Computed values

| Crystal | Symmetry | System | Functional | Remark | Result |
|---|---|---|---|---|---|
| cubic perovskite cesium magnesium chloride | Pm-3m | - | DFT (r2SCAN) | doubtful | hole eff. mass (directional harmonic avg.) 1.329 mₑ |
| carbon dioxide | Pbcn | at 1 GPa | HSE06+D3 | doubtful | hole eff. mass (directional harmonic avg.) 2.897 mₑ |
| In2 S1 Sb2 Se1 Te4 | Cm | - | r²SCAN+D3(BJ) | doubtful: the gap is so narrow that the bands may be inverted | hole eff. mass (directional harmonic avg.) 0.550 mₑ |
| Ba2CdSeO6 | Fm-3m | - | mBEEF | doubtful | hole eff. mass (directional harmonic avg.) 1.613 mₑ |
| CsPbIrH6 | P3m1 | - | DFT (r2SCAN) | - | hole eff. mass (directional harmonic avg.) 2.607 mₑ |
| Fr2 H4 Mg1 | I4/mmm | - | DFT (r2SCAN) | - | hole eff. mass (directional harmonic avg.) 0.991 mₑ |
| Mg2NiO4 | Cmmm | - | DFT (LDA) | - | hole eff. mass (directional harmonic avg.) 3.292 mₑ |
| Cd5 Se7 Zn2 | R3m | - | optPBE-vdW | - | hole eff. mass (directional harmonic avg.) 0.181 mₑ |
| Cs2 La2 Se3 Te1 | P3m1 | +3% (11-20) biaxial strain | DFT (r2SCAN) | - | hole eff. mass (directional harmonic avg.) 0.754 mₑ; elastic strain energy 12.13 meV per atom; mean in-plane normal stress in the tension-positive convention 1.688 GPa |
| In3Ga2N5 | I-4m2 | - | DFT (r2SCAN) | - | hole eff. mass (directional harmonic avg.) 0.146 mₑ |
| Cl1 Cs1 Na2 O1 | P4/mbm | - | GAM | doubtful | hole eff. mass (directional harmonic avg.) 1.319 mₑ |
| AgCN | P6mm | - | r²SCAN+D3(BJ) | doubtful: it relaxed to a cell whose proportions differ from the given one's by over 8% | hole eff. mass (directional harmonic avg.) 1.272 mₑ |
| As3 B1 Ga4 Sb2 | Cm | - | DFT (r2SCAN) | - | hole eff. mass (directional harmonic avg.) 0.109 mₑ |
| tetragonal CaTiO3 | I4/mcm | +1.5% uniaxial strain along [110] | hybrid DFT (HSE06) | doubtful | hole eff. mass (directional harmonic avg.) 1.763 mₑ |
| GaAl2PSb2 | Imm2 | - | DFT (PBEsol) | - | hole eff. mass (directional harmonic avg.) 0.157 mₑ; G_H 34.09 GPa; Young's modulus E in the Hill approximation 86.19 GPa; polycrystalline Poisson's ratio ν (Hill average) 0.264; empirically estimated Vickers hardness 5.147 GPa |
| Li1 N1 Te1 Th1 | R-3m | - | r²SCAN+D4 | - | hole eff. mass (directional harmonic avg.) 0.615 mₑ |